hexagonal Sc6AgTe2(10-10) surface [P-62m] (13.5 Å thick layer) was studied in PBEsol, where its E_surf equals 1.07 J m⁻².
The (110) surface of Hf3Si [Pm-3m] (ending in half a plane of HfSi over 2 Hf) was studied in r²SCAN, where its E_surf equals 1.90 J m⁻².
orthorhombic BaCdS2(001) surface [Pnma] was studied in r²SCAN+rVV10, where its E_surf equals 0.69 J m⁻².
Within r²SCAN, rhombohedral ordered PbZr0.5Ti0.5O3(11-20) surface [R3m] (top layer O, then a half layer of O and Pb2ZrTiO2) is found to have an E_surf of 0.88 J m⁻².
Within LDA, rhombohedral Zr2W3Re(10-14) surface [R-3m] is found to have an E_surf of 3.34 J m⁻².
Within r²SCAN, orthorhombic Na4Mn2O5(010) surface [Fddd] is found to have an E_surf of 0.60 J m⁻².
Within r²SCAN, orthorhombic BaAg4Ga2(111) surface [Cmmm] is found to have an E_surf of 0.82 J m⁻².
rhombohedral MnPtO3(0001) surface [R-3] was studied in r²SCAN+U, where its E_surf equals 0.67 J m⁻².
hexagonal BaSiC3(0001) surface [P6_3/mmc] was studied in r²SCAN, where its E_surf equals 0.42 J m⁻².
Within r²SCAN+rVV10, the (11-20) surface of InSnBi [P63/mmc] is found to have an E_surf of 0.52 J m⁻².
orthorhombic NaB3H8(100) surface [Pmn2_1] was studied in r²SCAN+rVV10, where its E_surf equals 0.15 J m⁻².
The (10-1) surface of YHf3S6 [C2/m] was studied in r²SCAN+rVV10, where its E_surf equals 0.72 J m⁻².
The (210) surface of AlPO4 [P-43m] was studied in r²SCAN, where its E_surf equals 0.76 J m⁻².
Within r²SCAN, the (001) surface of Sc3SeS2 [Immm] (ending in half a plane of ScSe over S) is found to have an E_surf of 0.78 J m⁻².
The (110) surface of TiAg2Al [P4/mmm] (4.2 Å film) was studied in PBEsol, where its E_surf equals 1.36 J m⁻².
Within r²SCAN, orthorhombic Fe24AsSe3S20(001) surface [Cmm2] is found to have an E_surf of 0.04 J m⁻².
Within r²SCAN, the (110) surface of La2Zr2O7 [C2/m] (ending in O over O and La) is found to have an E_surf of 1.01 J m⁻².
Within PBEsol, the (110) surface of Ca2CdAs2 [Cmc21] (12.4 Å film) is found to have an E_surf of 1.00 J m⁻².
monoclinic Sr2RhCd(20-1) surface [P2_1/m] was studied in r²SCAN, where its E_surf equals 0.48 J m⁻².
The (100) surface of LiInSn2Se6 [Cc] was studied in r²SCAN, where its E_surf equals 0.28 J m⁻².
Within r²SCAN+rVV10, tetragonal SrThAsP(101) surface [I4_1md] is found to have an E_surf of 0.94 J m⁻².
monoclinic TiSe3(201) surface [P2_1/m] was studied in r²SCAN+rVV10, where its E_surf equals 0.33 J m⁻².
orthorhombic ordered In2Se0.5S2.5(001) surface [Imma] was studied in r²SCAN, where its E_surf equals 0.25 J m⁻².
tetragonal RhSn2(321) surface [I4/mcm] was studied in r²SCAN, where its E_surf equals 0.93 J m⁻².
rhombohedral Sb3Te2(01-15) surface [R-3m] was studied in r²SCAN, where its E_surf equals 0.23 J m⁻².
Within r²SCAN+rVV10, the (01-11) surface of Mg(OH)Br [P-3m1] is found to have an E_surf of 0.22 J m⁻².
hexagonal BaTaSe3(11-20) surface [P6_3/mmc] was studied in r²SCAN, where its E_surf equals 0.28 J m⁻².
tetragonal CsPb(110) surface [I4_1/acd] was studied in r²SCAN+rVV10 (remark: perhaps lowered by a distortion), where its E_surf equals 0.29 J m⁻².
Within r²SCAN, cubic AgCd3(110) surface [Fm-3m] is found to have an E_surf of 0.55 J m⁻².
Within r²SCAN, monoclinic Nd2ZrVO6(10-1) surface [P2_1/c] is found to have an E_surf of 1.48 J m⁻².
Within EAM (force field), orthorhombic Co7Cu(100) surface [Imm2] (4.9 Å thick layer) is found to have an E_surf of 2.21 J m⁻².
cubic LaAlO3(100) surface (top layer a half layer of LaO, then AlO2) was studied in r²SCAN, where its E_surf equals 1.98 J m⁻².